First-principles data

crystal; symmetry; functional; result
cubic Ni₆In₂N; No. 225; r²SCAN+SOC; unit cell volume (Z = 4) 427.1 Å³
TiNbRu2; P4/mmm; PBEsol; "unit cell volume 58.98 Å³; number of atoms in the cell 4"
hcp Mg; No. 194; PBEsol; "cell volume (2 atoms) 45.00 Å³; volume per atom 22.50 Å³"
NaInO2; P4mm; PBE; "conventional cell volume 59.90 Å³; number of atoms in the cell 4; volume per atom 14.98 Å³"
tetragonal Y₂MgSb₄; No. 115; r²SCAN+rVV10; "cell volume V 195.9 Å³; number of formula units Z 1"
monoclinic Fe₃CoPd₈; No. 10; EAM (force field); "unit cell volume 165.4 Å³; number of atoms in the cell 12; volume per atom 13.78 Å³"
rhombohedral In₂B₂P₃Sb; No. 160; PET-MAD-S 1.6 (machine-learned potential); "unit cell volume (hexagonal axes, 24 atoms) 481.6 Å³; volume per atom 20.07 Å³"
RbAu4Ga6; P-6m2; r2SCAN; "unit cell volume 214.8 Å³; number of formula units Z 1"
L10 FeNi; P4/mmm; PBEsol; unit cell volume (Z = 1) 21.55 Å³
Y3Ta3OsIr4PtSb6; Pmm2; r2SCAN; "unit cell volume 386.6 Å³; number of formula units Z 1"
tetragonal Ca₂PuRu₂; No. 139; r2SCAN; "unit-cell volume 236.1 Å³; number of formula units Z 2"
orthorhombic Ti₂V₁₀Cr₃Mo; No. 47; r2SCAN; "unit cell volume 213.9 Å³; number of formula units Z 1"
tetragonal Mo₃Au₂; No. 139; PET-OMAD-S (machine-learned potential); "cell volume 159.1 Å³; number of formula units Z 2"
orthorhombic ReOs; No. 51; r2SCAN; cell volume V (4 atoms) 57.28 Å³
fcc Pd; -; HSE06; "volume of the unit cell 59.57 Å³; number of atoms in the cell 4; volume per atom 14.89 Å³"
Au3InBi2; I4/mmm; SevenNet-0 (machine-learned potential); "unit-cell volume (Z = 2) 313.4 Å³; volume per atom 26.12 Å³"